DFT results

Sr3Ta2O8 (No. 15) by hybrid DFT (HSE06) => magnetic moment per atom 0.0 μB/atom
Rb2VCl3F (No. 71) by PBE0-1/3 (remark: not the ground state) => magnetic moment per atom 0.4 μB/atom
Ag3ZnO2 (No. 25) by DFT (r2SCAN) => magnetic moment per atom 0.0 μB/atom
VMnRuGa (No. 99) by DFT (r2SCAN) => magnetic moment per atom 0.5 μB/atom
(110)-oriented MnCo3Al4 surface (No. 123), d_slab = 10.0 Å by DFT (r2SCAN) => magnetic moment per atom 0.5 μB/atom
LaIrSbO6 (No. 149) by DFT (r2SCAN) => magnetic moment per atom 0.1 μB/atom
BiMnSn2Se5 (No. 36) by r²SCAN+rVV10 => magnetic moment per atom 0.4 μB/atom
Cu2NiSiSe4 (No. 31) by DFT (r2SCAN) => magnetic moment per atom 0.2 μB/atom
Tl2HgNpCl8 (P2/m) by r²SCAN+rVV10 => magnetic moment per atom 0.2 μB/atom
SrCoRuO5 (No. 15) by hybrid DFT (HSE06) => magnetic moment per atom 0.1 μB/atom
UNI (No. 129) by optB88-vdW+U => magnetic moment per atom 0.7 μB/atom
Lu2ZnS4 (No. 164) by r²SCAN+rVV10 => magnetic moment per atom 0.0 μB/atom
ZrNbFe3Rh (R3m) by DFT (r2SCAN) => magnetic moment per atom 0.0 μB/atom
LiSr2OsN4 (No. 11) by DFT (r2SCAN) => magnetic moment per atom 0.0 μB/atom
CaMgAu4 (F-43m) by DFT (r2SCAN) => magnetic moment per atom 0.0 μB/atom
SnB6 (No. 156) by DFT (r2SCAN) => magnetic moment per atom 0.0 μB/atom